At the r²SCAN level, BiAuO2 (C2/c) shows a unit cell volume of 308.0 Å³ and a number of atoms in the cell of 16.
According to MACE-MPA-0 (machine-learned potential), TiNbO4 (Cmmm) has a unit cell volume (12 atoms) of 138.3 Å³.
According to SevenNet-0+D3(BJ) (machine-learned potential), Sc2Sb2SeTe5 (R3m, No. 160) has a volume of the unit cell (hexagonal axes) of 870.1 Å³ and a number of formula units Z of 3.
According to MACE-MPA-0 (machine-learned potential), chalcopyrite MgSiN2 (I-42d, No. 122) has a cell volume (Z = 4) of 173.1 Å³.
According to HSE, Pd2Ca2TeSeO12 (C2, No. 5) has a unit-cell volume (Z = 2) of 448.0 Å³.
At the GGA-PBEsol level, Ni5Pd2PtSi8 (Pm, No. 6) shows a unit cell volume of 206.9 Å³, a number of atoms in the cell of 16 and a volume per atom of 12.93 Å³.
At the r²SCAN level, cubic NaCs2SbCl6 shows a conventional cell volume (Z = 4) of 1245 Å³.
At the r²SCAN level, Cd4CsS4Br (P3m1, No. 156) shows a unit cell volume of 283.5 Å³ and a number of formula units Z of 1.